AlB2-type NbB2 (P6/mmm): theory against experiment

Heat capacity at 300 K: lab: 11.445 cal/(mol K) (heat capacity, 298 K) | calculated: LDA 49.08 J/(K mol NbB2); PBEsol 49.5 J/(K mol NbB2); PET-OMAD-S (machine-learned potential) 50.64 J/(K mol NbB2); r2SCAN 50.4 J/(K mol NbB2); PBEsol, quasi-harmonic to first order, at constant pressure 50.1 J/(K mol NbB2)
Young's modulus: lab: 637 GPa (298 K); 630 GPa; 650 GPa (hexagonal) | calculated: PET-OMat-S (machine-learned potential) 484.3 GPa; r2SCAN+rVV10 498.6 GPa; HSE06 531.2 GPa; r2SCAN 512.2 GPa; LDA 544 GPa; optB88-vdW 473.6 GPa; MACE-MPA-0 (machine-learned potential) 473.9 GPa; PET-MAD-S 1.6 (machine-learned potential) 381 GPa; PET-OMAD-S (machine-learned potential) 444.4 GPa; PBE 494 GPa; rev-vdW-DF2 486.4 GPa; PBEsol 530 GPa; CHGNet 0.3.0 (machine-learned potential) 143.1 GPa; BEEF-vdW 502.6 GPa
Density: lab: 6.97 g/cm³ (hexagonal); 6.8 g/cm³ (hexagonal, 298 K); 6.98 g/cm³ (hexagonal) | calculated: PBEsol 6.971 g/cm³; r2SCAN 6.87 g/cm³; r2SCAN+rVV10 6.89 g/cm³; LDA 7.09 g/cm³; PBE 6.838 g/cm³